## InLaTe2 (R3m)
DFT (r2SCAN) results
conventional cell volume (hexagonal axes): 458.3 Å³
number of formula units Z: 3

## Na (P63/mmc)
DFT (r2SCAN) results
conventional cell volume (2 atoms): 75.58 Å³

## AuCu3Sn6 (R-3m)
hybrid DFT (HSE06) results
unit-cell volume (hexagonal axes): 652.5 Å³
number of formula units Z: 3

## CdHg3O6Zn2 (P3m1)
DFT-PBEsol results
volume of the conventional unit cell: 180.3 Å³
number of formula units Z: 1

## GeO4Sn (P21/c)
SOGGA results
unit cell volume: 118.1 Å³
number of formula units Z: 2

## InP3 (R-3m)
r²SCAN+rVV10 results
volume of the conventional unit cell (hexagonal axes): 481.0 Å³
number of formula units Z: 6
volume per atom: 20.04 Å³

## Al6Hf3ScZn2 (R3m)
PET-OMAD-S (machine-learned potential) results
volume of the unit cell (hexagonal axes, Z = 3): 602.8 Å³

## RuS8Ta3 (Imm2)
r²SCAN+rVV10 results
cell volume V: 453.6 Å³
number of atoms in the cell: 24

## cubic InN
GFN1-xTB (tight binding) results
cell volume V: 139.3 Å³
number of formula units Z: 4

## HfCu2 (P6/mmm)
DFT-PBEsol results
conventional cell volume (Z = 1): 43.56 Å³

## AsIn3Se3 (P63mc)
r²SCAN+rVV10 results
unit-cell volume (14 atoms): 404.5 Å³

## MgY6Zn (I4/mmm)
DFT (r2SCAN) results
unit cell volume: 468.6 Å³
number of formula units Z: 2
volume per atom: 29.29 Å³